Calculated properties

Crystal; Space group; System; Functional; Remark; Result
L12 Pd3Sn; -; -; r2SCAN; -; "rms displacement along one axis at 0 K (Pd) 0.038 Å; rms displacement along one axis at 0 K (Sn) 0.036 Å"
Fe3Zn; No. 65; -; r2SCAN; -; "elongation of the equilibrium shape 1; flatness of the equilibrium shape 1.12; share of the equilibrium shape on its main form of face 23 %; mean surface energy of the equilibrium shape 2.06 J/m²; formation energy of a 5 nm particle 0.196 eV per atom; sphericity of the equilibrium shape 0.96"
Ge2Sb2Te5(0001) on GdVO4(100); -; -; r2SCAN+rVV10; -; "work of separation 0.33 J/m²; shortest distance across 3.10 Å; interface dipole -0.18 eV"
Ba2CuZnO2Se2; No. 156; T/K = 300; r2SCAN; -; "cubic forces at classical thermal displacements percent of harmonic 25; four phonon percent of heat carrying phonons scattering 10; tunnelling percent of conductivity 4"
Ni2Ge on InAlAs2(001); -; -; r2SCAN; -; interface energy 0.81 J/m²
Sr2Cu2ZnO2Se2; No. 139; -; r2SCAN; -; static dielectric constant 17
Zr5Fe3; No. 123; -; r2SCAN; -; "mean Bader basin volume (Zr) 17.7 Å³; mean Bader basin volume (Fe) 19.2 Å³"
chalcopyrite CdSnAs2; -; As_Sn defect, in the growth limit that most favours this defect; r2SCAN+rVV10 with HSE06 band edges; -; formation energy with Fermi level in mid gap 0.64 eV
ZnGa2SiAs4; No. 121; V_As defect; r2SCAN with HSE06 band edges; -; "transition level above valence band (+1/0) 0.65 eV; transition level below conduction band (+1/0) 1.03 eV; transition level above valence band (0/-1) 0.82 eV; transition level below conduction band (0/-1) 0.86 eV; transition level above valence band (-1/-2) 1.15 eV; transition level below conduction band (-1/-2) 0.53 eV"
Sn3O2F2; No. 62; -; r2SCAN+rVV10; -; "energy above hull 84 meV/atom; cohesive energy 4.35 eV/atom; density 5.07 g/cm³; formation energy with spin-orbit coupling -1.790 eV/atom"
Ag2MgSiTe4; No. 121; hole trapped by its own lattice distortion; r2SCAN+rVV10; no self-trapped carrier was found; trapping energy 0.00 eV
pyrochlore Pt2In2O7; -; -; r2SCAN; -; mean electron effective mass 1.20 m_e
YCuSnTe3; No. 11; -; r2SCAN+rVV10; -; "electron mass (at 2° from c) 0.12 m_e; electron mass (along b) 0.52 m_e; electron mass (at 2° from the normal to the bc plane) 1.9 m_e"
amorphous (In2O3)0.467(Al2O3)0.2(ZnO)0.333; -; -; r2SCAN+rVV10; a learned potential made the glass; density 5.91 g/cm³
Mg3Rh2Cu; No. 65; -; r2SCAN; -; "states at the Fermi level per eV per atom of its element (Rh 4d) 0.19; states at the Fermi level per eV per atom of its element (Cu 3d) 0.022"
ZrVIr; Imma; -; r2SCAN; -; "plasma frequency 4.02 eV; rms Fermi velocity 4.05 ×10⁵ m/s; resistivity times mean free path 12.6 ×10⁻¹⁶ Ω m²; lowest plasma frequency 3.59 eV; highest plasma frequency 4.39 eV; resistivity times mean free path along best axis 10.2 ×10⁻¹⁶ Ω m²"
Mg3Co8Ni12B6; No. 225; -; r2SCAN; -; "density 7.54 g/cm³; energy above competing phases 97 meV/atom; cohesive energy 4.83 eV/atom; states at Fermi level 0.73 per eV per atom"
SbOBr; P4/nmm; +1.5% biaxial strain in the (001) plane; rev-vdW-DF2; -; "hole mass (harmonic mean over directions) 0.789 m_e; energy relative to the unstrained cell 4.142 meV/atom; mean in-plane stress, positive in tension 2.220 GPa"
TlBaFe2Br8; P1; -; r2SCAN+U+rVV10; -; hole mass (at 2° from a) 11 m_e
C14 PrMn2; P63/mmc; -; r2SCAN; -; formation energy 0.0 eV/atom
In2(CN2)3; No. 167; In_i defect; HSE06; -; "transition level above valence band (+3/+1) 1.63 eV; transition level below conduction band (+3/+1) 1.73 eV"
BaAg2PuCl8; No. 2; -; r2SCAN+U; -; "band centre from the valence band top (filled shells, Pu 5f) -2.60 eV; electrons per atom (filled shells, Cl 3p) 5.5; band centre from the valence band top (filled shells, Cl 3p) -2.63 eV"
LaCo5P2; No. 71; -; r2SCAN; -; formation energy -0.4 eV/atom
Ba2CaCuSb2F14; C2/c; -; r2SCAN shifted to the HSE06 gap; -; "refractive index at long wavelengths 1.58; electronic permittivity 2.49; refractive index at 589 nm 1.59; birefringence at long wavelengths 0.013; birefringence at 589 nm 0.014; Abbe number 57"